Calculated properties

[DFT (r2SCAN)] CoPd2Pt2 (space group I4/mmm): N(E_F) including spin-orbit coupling = 0.92 per eV per atom
[DFT (r2SCAN)] La₃Mg₂Au₂Si₄ (space group Immm, #71): N(E_F) including spin-orbit coupling = 0.41 per eV per atom